According to r2SCAN meta-GGA, Y3Al2Si4 (space group P-6m2) has a cell volume (Z = 1) of 178.3 Å³.
At the DFT-LDA level, theta-aluminum oxide shows a unit-cell volume of 182.5 Å³ and a number of atoms in the cell of 20.